With PBEsol+DMFT, we obtain for ZrTiS2 (space group Pmma) a Sommerfeld parameter γ of 6.124 mJ/(mol K²).